Al7InP2As2Sb4 (space group Cm) was studied in PBE+D3, where its cell volume V equals 839.6 Å³ and its number of formula units Z equals 2.
Bi2Cu2O2SSe (space group P4mm) was studied in r²SCAN+D3(BJ), where its cell volume V (8 atoms) equals 131.0 Å³.
O11Ta5 (space group P-4m2) was studied in r²SCAN+rVV10, where its cell volume V equals 203.8 Å³ and its number of formula units Z equals 1.
Ti2TaSi3 (space group Cmmm) was studied in DFT-PBEsol, where its cell volume V (Z = 2) equals 175.3 Å³.
Within DFT-r2SCAN, CaGe2IrNi (space group I-4m2) is found to have a cell volume V (Z = 2) of 172.1 Å³.
Within r²SCAN+U+rVV10, MoOBr3 (space group P42nm) is found to have a cell volume V (20 atoms) of 508.8 Å³.
Within PET-OMat-S+D3(BJ) (machine-learned potential), ordered In0.5Ga0.5N (space group P3m1) is found to have a cell volume V (8 atoms) of 108.8 Å³ and a volume per atom of 13.60 Å³.
Within MACE-MPA-0 (machine-learned potential), SnGe (space group P63mc) is found to have a cell volume V (4 atoms) of 114.6 Å³ and a volume per atom of 28.65 Å³.